Mg₆Se₅S (C2/m), (111) facet, Mg₂Se₂-terminated, with Mg₂SeS beneath, from the bulk band edges by r2SCAN meta-GGA => surface electron affinity (EA) 2.85 eV
Sn2Se3 (Pnma), (101) surface, ending in Sn over half a plane of Se and Se, from the bulk band edges by HSE06 hybrid DFT => surface electron affinity (EA) 4.24 eV
Li3PS4 (Pmn21), (100) surface, ending in Li over S, from the bulk band edges by HSE06 hybrid DFT => surface electron affinity (EA) 2.06 eV
CsSeCN (Pnma), (001) surface, ending in Se over Cs, from the bulk band edges by r2SCAN+rVV10 => surface electron affinity (EA) 1.16 eV
YMgInTe₃ (Cmcm), (130) facet, Mg-terminated, with In beneath, from the bulk band edges by r2SCAN+rVV10 => surface electron affinity (EA) 3.24 eV
CoSi₃P₃ (P2₁), (100) facet, terminated by a half-occupied layer of Si, with 2 P, Si and Si beneath, from the bulk band edges by r2SCAN meta-GGA => surface electron affinity (EA) 4.04 eV
CaZrSiO₅ (C2/c), (110) facet, O-terminated, with CaSiO, O and O beneath, from the bulk band edges by HSE06 hybrid DFT => surface electron affinity (EA) 1.64 eV
MnNb₃O₆ (C2/m), (11-1) facet, terminated by 2 O, with O beneath, from the bulk band edges by r2SCAN meta-GGA => surface electron affinity (EA) 3.51 eV
Pb₂Cd₂S₃Te (Cm), (010) facet, thickness t = 6.1 Å by DFT (PBEsol) => surface electron affinity (EA) 3.36 eV
Ga₂AlBAs₄ (Cm), (010) facet, thickness t = 3.8 Å by DFT (PBEsol) => surface electron affinity (EA) 3.91 eV
Ba₃BiRuIrO₉ (Cc), (110) facet, terminated by BaBi₁.₅ (out of Ba₂Bi₂), with O, 2 O and 2 O beneath, from the bulk band edges by r2SCAN meta-GGA => surface electron affinity (EA) 2.42 eV
Cu₂Ga₂SeS₃ (C2), (11-1) facet, CuGaSeS-terminated, with GaS₂ beneath, from the bulk band edges by HSE06 hybrid DFT => surface electron affinity (EA) 3.99 eV
Li₂CeP₂ (P-3m1), (0001) facet, Li-terminated, with P beneath, from the bulk band edges by r2SCAN meta-GGA => surface electron affinity (EA) 2.88 eV
CaLa2O4 (Pnma), (101) surface, ending in LaO over Ca, from the bulk band edges by r2SCAN meta-GGA => surface electron affinity (EA) 1.13 eV
Gd11Y5O24 (C2), (001) surface, ending in GdO2 over O, 2 Y, O, GdO2, GdO3 and GdY, from the bulk band edges by HSE06 hybrid DFT => surface electron affinity (EA) 0.53 eV
Mg₃NiO₄ (Pm-3m), (100) facet, Mg₂O₂-terminated, with MgNiO₂ beneath, from the bulk band edges by r2SCAN+U => surface electron affinity (EA) 1.17 eV
orthorhombic CaZrO₃, (100) facet, terminated by 2 O, with CaO beneath, from the bulk band edges by r2SCAN meta-GGA => surface electron affinity (EA) 2.15 eV
In2Se5 (I4/m), (100) surface, ending in 2 Se over In2Se, from the bulk band edges by r2SCAN+rVV10 => surface electron affinity (EA) 4.78 eV
Sr2NdSbO6 (P21/c), (010) surface, ending in O over O and SrO, from the bulk band edges by HSE06 hybrid DFT (remark: 4f levels left out) => surface electron affinity (EA) 1.43 eV
AsSe2 (C2/m), sheet, 3 layers by r2SCAN+rVV10 => surface electron affinity (EA) 4.34 eV
YP₃O₉ (P2₁/m), (100) facet, O-terminated, with 5 O beneath, from the bulk band edges by HSE06 hybrid DFT => surface electron affinity (EA) 1.63 eV
CdZn₄Se₂Te₃ (Cm), (010) facet, thickness t = 6.3 Å by DFT (PBEsol) => surface electron affinity (EA) 3.71 eV
InAlVF₆ (P312), (11-20) facet, F-terminated, with F beneath, from the bulk band edges by r2SCAN+U => surface electron affinity (EA) 2.21 eV
ZnBe3O4 (I-42m), (103) surface, ending in half a plane of Zn over O, from the bulk band edges by r2SCAN meta-GGA => surface electron affinity (EA) 1.36 eV
SiAsSe₃ (R-3), (01-18) facet, Se-terminated, with Se, As (out of SiAs), Si (out of SiAs), Se, Se and Se beneath, from the bulk band edges by r2SCAN+rVV10 => surface electron affinity (EA) 4.01 eV
B2 KF, (110) facet, thickness t = 11.2 Å by DFT-LDA => surface electron affinity (EA) 0.93 eV
BeH₂ (I-42d), (110) facet, thickness t = 8.3 Å by PBEsol+D3 => surface electron affinity (EA) 3.93 eV
K₂InCl₅·H₂O (Pnma), (210) facet, H-terminated, with KClO beneath, from the bulk band edges by r2SCAN meta-GGA => surface electron affinity (EA) 2.76 eV
In₂CrTiF₈ (P-1), (-111) facet, F-terminated, with F and F beneath, from the bulk band edges by r2SCAN+U+rVV10 => surface electron affinity (EA) 3.61 eV
AgAsS (Pnma), (010) facet, terminated by a half-occupied layer of AgAsS, with AgAsS beneath, from the bulk band edges by HSE06 hybrid DFT => surface electron affinity (EA) 4.25 eV
GaMo₄Se₈ (F-43m), (100) facet, terminated by 4 Se, with 2 Mo beneath, from the bulk band edges by r2SCAN meta-GGA => surface electron affinity (EA) 4.92 eV
CoAl2TeO8 (Cmmm), (010) surface, 9.5 Å film by HSE12s => surface electron affinity (EA) 8.09 eV